Calculated properties

Calculations on Ge1 O4 W1 [P213, #198] with r²SCAN yield a formation energy per atom of -1.89 eV atom⁻¹. Calculations on Cu3 Mg2 P1 [P63/mmc, #194] with r²SCAN yield a shortest Cu–P bond length of 2.42 Å and a shortest Mg–Cu bond length of 2.80 Å. With r²SCAN, we obtain for Cu2InBS4 [I-4] a formation energy per atom of -0.52 eV atom⁻¹. With r²SCAN, we obtain for Pd5SbP [P4/mmm] (remark: metallic, and in good metals electrons carry most of the heat) a ratio of bulk modulus to shear modulus of 4.33, a longitudinal wave velocity of 4.55 km s⁻¹, a transverse sound velocity of 1.91 km s⁻¹, an average sound speed v_avg of 2.16 km s⁻¹, a Debye temperature TD of 257 K and a minimum lattice thermal conductivity κ_min of 0.74 W/mK. Calculations on MgCu2Zn3 [P6/mmm] with HSE yield an average volume per atom of 15.4 Å^3/atom. With r2SCAN+U+rVV10, we obtain for Cl6 Cr1 Li1 Tl2 [P-3m1, #164] a net magnetization of 0.00 μB/atom. With r²SCAN, we obtain for Au3 Cu6 Zn1 [P21/m, #11] a Cu 3d electron count per atom (filled states) of 9.8, an occupied Cu 3d band center relative to the Fermi level of -2.74 eV, an Au 5d electron count per atom (filled states) of 9.8, an occupied Au 5d band center relative to the Fermi level of -4.95 eV, a Zn 3d electron count per atom (filled states) of 10 and an occupied Zn 3d band center relative to the Fermi level of -7.68 eV. Calculations on a random substitutional alloy of Mo3Si0.25Ga0.75 [Pm-3n, #223] with r²SCAN yield a ΔH_mix of -1.6 meV/atom, a regular-solution coefficient of the mixing energy of -0.034 eV per shared site, a D_calc of 9.65 g/cm³ and a relative volume of mixing ΔV_mix/V_Vegard of 0.0 %.